DFT results

DFT-r2SCAN gives LaNiAs [P6₃/mmc] a bulk resistivity times mean free path along the axis where the product is largest of 67.2 ×10⁻¹⁶ Ω m².

DFT-r2SCAN gives ZnAl₆ [Cmcm] a N_3d(EF) of Zn in states/(eV·Zn atom) of 0.018 and a N_3p(EF) of Al in states/(eV·Al atom) of 0.24.

DFT-PBEsol gives Ti₂NbSi₂ [P4/mbm] a volume of 15 Å^3/atom.

DFT-r2SCAN predicts that NbVRhPt [Pmmm] has a N_4d(EF) of Nb in states/(eV·Nb atom) of 0.73, a N_3d(EF) of V in states/(eV·V atom) of 1.03, a N_4d(EF) of Rh in states/(eV·Rh atom) of 0.31 and a N_5d(EF) of Pt in states/(eV·Pt atom) of 0.20.